MACE-MPA-0 (machine-learned potential) predicts that Mn2HgS3 [P3m1] has a unit cell volume (Z = 2) of 288.6 Å³.
r²SCAN+rVV10 gives orthorhombic TlKTe$_{3}$ [Imm2] a volume of the unit cell of 349.4 Å³ and a number of formula units Z of 2.
SevenNet-0 (machine-learned potential) gives orthorhombic Ta$_{2}$TiC$_{3}$ [Immm] a cell volume of 130.8 Å³ and a number of formula units Z of 2.
HSE06 hybrid DFT gives trigonal Pb$_{2}$NaRbP$_{2}$ [P3m1] a cell volume of 181.9 Å³ and a number of formula units Z of 1.
SevenNet-l3i5 (machine-learned potential) gives orthorhombic PtPd$_{2}$Fe [Fmmm] a cell volume V (Z = 8) of 465.9 Å³.
r2SCAN meta-GGA gives LiIn14RuO24 [P-1] a unit-cell volume of 516.8 Å³ and a number of formula units Z of 1.
HSE06 hybrid DFT gives orthorhombic NaSbSe$_{2}$ [Fdd2] a unit-cell volume of 859.5 Å³ and a number of atoms in the cell of 32.
vdW-DF-C09 predicts that rhombohedral BiLuO$_{2}$ [R$\bar{3}$m] has a cell volume (hexagonal axes, Z = 3) of 210.6 Å³.
PET-OMAD-S+D3(BJ) (machine-learned potential) predicts that wurtzite cadmium selenide has a unit cell volume of 109.1 Å³ and a number of atoms in the cell of 4.
GGA-PBEsol gives orthorhombic ordered Ba$_{0.5}$Sr$_{0.5}$ZrO$_{3}$ [Amm2] a conventional cell volume (20 atoms) of 288.6 Å³ and a volume per atom of 14.43 Å³.
r2SCAN meta-GGA gives monoclinic MgSc$_{3}$O [Cm] a unit cell volume of 392.8 Å³, a number of atoms in the cell of 20 and a volume per atom of 19.64 Å³.
r2SCAN meta-GGA predicts that monoclinic Ga$_{3}$Mn$_{3}$Pt$_{2}$PdBa$_{3}$ [Cm] has a cell volume V (Z = 2) of 598.1 Å³ and a volume per atom of 24.92 Å³.